Task: estimate the r²SCAN+rVV10 result for LaMg2Sb2 (space group Cmcm, #63).
Answer: D(EF) with spin-orbit interaction 0.29 per eV per atom

Task: estimate the DFT-r2SCAN result for ScAu5 (space group Cmmm).
Answer: D(EF) with spin-orbit interaction 0.36 per eV per atom

Q: What does DFT-r2SCAN give for HfTi4Ir5 (space group P4/mmm)?
A: The D(EF) with spin-orbit interaction is 0.74 per eV per atom and the E_coh (SOC) is 6.59 eV/atom.

Q: What does DFT-r2SCAN give for Sr3Pt7B2 (space group R-3m, #166)?
A: The D(EF) with spin-orbit interaction is 0.19 per eV per atom.

Q: What does DFT-r2SCAN give for Zr2IrPdCu2Al2 (space group P-4m2, #115)?
A: The D(EF) with spin-orbit interaction is 0.50 per eV per atom.

Task: estimate the DFT-r2SCAN result for Rh4Ir5Pt (space group C2/m, #12).
Answer: D(EF) with spin-orbit interaction 1.06 per eV per atom and E_coh (SOC) 5.84 eV/atom

Task: estimate the DFT-r2SCAN result for Ag2MnSb2S6 (space group C2/m, #12).
Answer: D(EF) with spin-orbit interaction 0.34 per eV per atom

Q: What does r²SCAN+rVV10 give for Hg2ReF6 (space group Cmmm, #65)?
A: The D(EF) with spin-orbit interaction is 0.15 per eV per atom.

Q: What does DFT-r2SCAN give for CaCu2Au4 (space group I4/mmm, #139)?
A: The D(EF) with spin-orbit interaction is 0.37 per eV per atom.

Q: What does DFT-r2SCAN give for SrAu4Ga2Al (space group R-3m)?
A: The D(EF) with spin-orbit interaction is 0.29 per eV per atom.

Q: What does DFT-r2SCAN give for HfTiMnIn (space group P4mm, #99)?
A: The D(EF) with spin-orbit interaction is 0.57 per eV per atom.

Q: What does r²SCAN+U give for BiFe2OsO8 (space group Cmmm, #65)?
A: The D(EF) with spin-orbit interaction is 0.13 per eV per atom.